Computed values

Crystal; Symmetry; Theory; Result
F12In2O6RhTa3; P-3; r²SCAN+rVV10; "cell volume 323.0 Å³; number of atoms in the cell 24"
HfSeTe; P6_3mc; rev-vdW-DF2; "unit cell volume 165.9 Å³; number of formula units Z 2"
AgBiO2; C2/m; PBEsol; "cell volume 287.2 Å³; number of atoms in the cell 16"
Ba4In2S5Te2; P4/mbm; r²SCAN+rVV10; "unit cell volume 773.5 Å³; number of atoms in the cell 26; volume per atom 29.75 Å³"